Computed values

Q: What does r²SCAN give for NaSi6 (Cmcm)?
A: The reflectance at 450 nm is 42 %, the reflectance at 550 nm is 33 %, the reflectance at 633 nm is 28 % and the reflectance at 650 nm is 28 %.

Q: What does r²SCAN give for HoMn6Ge6 (P6/mmm)?
A: The Ho-5d N(E_F) per eV per Ho atom is 0.24, the Mn-3d N(E_F) per eV per Mn atom is 0.37, the Ge-4s N(E_F) per eV per Ge atom is 0.007 and the Ge-4p N(E_F) per eV per Ge atom is 0.096.

Q: What does r²SCAN give for AgHfGeO5 (C2/c)?
A: The Neel temperature is 7.3 K, the mean-field ordering temperature is 22 K and the T_CW is -19 K.

Task: estimate the r²SCAN result for ordered BeS0.5Se0.5 (I-42d) (remark: doubtful).
Answer: electron effective mass 0.35 m₀

Task: estimate the r2SCAN+rVV10 result for Sn2MoTe5 (P3).
Answer: volume 31 Å^3/atom

Task: estimate the r2SCAN+rVV10 result for BaSr2S3 (P-3m1) (evaluated at temperature T = 600 K).
Answer: force from third-order IFCs as % of that from second-order IFCs at classical thermal displacements 26, four-phonon share of heat-carrying phonon scattering in per cent 12 and wave-like tunneling share of κ_L in percent 5

Task: estimate the HSE06 result for Ti2VO6 (P42/mnm).
Answer: largest absolute integrated magnetization in any V atomic sphere 0.81 μ_B

Q: What does PBEsol give for Mg3Rh2Zn4 (C2/m)?
A: The calculated bandgap energy is 0.0 eV.

Task: estimate the HSE06 result for MnLi2SiTe4 (I-42m).
Answer: net spin moment 0.6 μ_B/atom

Q: What does PBEsol give for Zr2VRh (P4/mmm)?
A: The E_f is -0.3 eV atom⁻¹.

Q: What does r²SCAN give for the (10-10) Zr3O surface (R-3c) (terminated by Zr3O over Zr3O)?
A: The work function Φ is 3.1 eV.

Q: What does r²SCAN give for ZnPdTeO6 (P-31c)?
A: The zinc electric field gradient (V_zz) is -0.60 ×10²¹ V/m², the electric field gradient asymmetry η at the zinc nucleus is 0.00, the modulus of the zinc nuclear quadrupole coupling e²Qq/h is 1.76 MHz, the highest nuclear quadrupole resonance frequency of zinc is 0.529 MHz, the tellurium electric field gradient (V_zz) is 5.83 ×10²¹ V/m² and the electric field gradient asymmetry η at the tellurium nucleus is 0.00.

Task: estimate the r²SCAN result for Mo5Rh6Pd (Immm).
Answer: ω_p 3.78 eV, rms band velocity at the Fermi level 3.58 ×10⁵ m/s, ρλ 13.9 ×10⁻¹⁶ Ω m², ω_p,min 2.90 eV, largest principal plasma frequency 4.41 eV and product of bulk resistivity and mean free path (ρ_0λ) along the optimal axis 10.4 ×10⁻¹⁶ Ω m²

Q: What does r²SCAN give for Mn3NiAl4 (P4/mmm)?
A: The volume-normalized absorption cross section of a small nanosphere in water (400–700 nm) is 17 μm²/μm³ and the volume-normalized absorption cross section of a small nanosphere in water (700–1350 nm) is 5.4 μm²/μm³.

Q: What does HSE06 give for the phosphorus–germanium complex (PC–GeC) in C (Fd-3m) (remark: shallow levels aren't counted)?
A: The most positive stable charge state is 1 e and the lowest stable charge state is 0 e.

Task: estimate the r²SCAN result for RhIr2Sn4 (C2/m).
Answer: volume 21 Å^3/atom

Task: estimate the r2SCAN shifted to the HSE06 gap result for ordered Zr0.5Ti0.5IrBi (Pm).
Answer: calculated onset–gap separation (E_onset − E_gap) 0.05 eV, direct optical absorption onset E_onset at 10 μm⁻¹ 2.01 eV, direct contribution to the absorption coefficient at 589 nm 12 per μm and η_max of an ideal 0.5 μm thick solar cell (direct transitions only) 31.0 %

Q: What does HSE06+SOC give for NbRhSi (Pnma)?
A: The Seebeck tensor component S_aa at room temperature without doping is 12 uV/K, the Seebeck tensor component S_aa at 600 K without doping is 15 uV/K, the Seebeck tensor component S_aa at 900 K without doping is 15 uV/K, the Seebeck coefficient S_b of the undoped material at room temperature is 6 uV/K, the Seebeck coefficient S_b of the undoped material at 600 K is 4 uV/K and the Seebeck coefficient S_b of the undoped material at 900 K is 2 uV/K.

Q: What does r2SCAN+U give for BaBe2CoF8 (C2/m)?
A: The volume is 14 Å^3/atom.

Q: What does r2SCAN+U give for the (10-1) surface of SrMgCo2F8 (P2/m) (ending in F over F and 2 F)?
A: The energy of occupied surface states above the valence band maximum is 0.26 eV and the mean in-plane tensile surface stress is 1.0 N/m.

Task: estimate the r2SCAN+rVV10 result for C16H14ClNO3S (P1).
Answer: C45 -3.4 GPa, C46 2.2 GPa and C56 -0.9 GPa

Q: What does r²SCAN give for ScVO2(SeO3)2 (P21/c)?
A: The conduction-band density-of-states effective mass is 15 m₀, the conduction band effective density of states N_c at room temperature is 1.4e+21 cm⁻³, the energy distance from the lowest conduction band to the next is 0.00 eV, the hole effective mass m_p* is 3.0 m₀, the m*_DOS,h is 3.1 m₀ and the N_V (300 K) is 1.4e+20 cm⁻³.

Q: What does r²SCAN give for Mg3Ta2O8 (I41/a)?
A: The calculated bandgap energy is 4.8 eV.

Q: What does r²SCAN give for NaSr2IO6 (P21/c)?
A: The C46 is 3.4 GPa.